Calculated properties

Ba2Ca2Cl4FH7Sr2 (#25); r2SCAN; cell volume 338.4 Å³; number of formula units Z 1
AgCuPdTa (#129); EAM (force field) (remark: doubtful: it relaxed to a cell whose proportions differ from the given one's by over 8%); volume of the conventional unit cell (Z = 2) 125.1 Å³; volume per atom 15.64 Å³
dolomite calcium magnesium carbonate (#148); PBE0; cell volume (hexagonal axes, Z = 3) 321.9 Å³; volume per atom 10.73 Å³
F23HMo3S (#107); optB86b-vdW; volume of the conventional unit cell 990.6 Å³; number of formula units Z 2; volume per atom 17.69 Å³
double perovskite Ba2ScNbO6 (Fm-3m); vdW-DF3-opt2; unit-cell volume 559.6 Å³; number of formula units Z 4
Ga2TeSe (R3m); MACE-MPA-0+D3(BJ) (machine-learned potential); volume of the unit cell (hexagonal axes, 12 atoms) 323.5 Å³
CaAs2O4 (I4/mmm); r2SCAN; volume of the conventional unit cell 181.3 Å³; number of atoms in the cell 14
Ge2SbScSe5 (#8); PBEsol; cell volume 434.7 Å³; number of atoms in the cell 18; volume per atom 24.15 Å³
Fe2Mn (#139); MACE-MPA-0 (machine-learned potential); conventional cell volume 65.69 Å³; number of atoms in the cell 6
Hf2MgC (Cmcm); r2SCAN; cell volume V 280.3 Å³; number of atoms in the cell 16
CrHO3Sr2 (#71); HSE12s (remark: not the ground state); unit cell volume 176.7 Å³; number of formula units Z 2
BaZrO3 (R-3c); r2SCAN; unit cell volume (hexagonal axes, 30 atoms) 446.0 Å³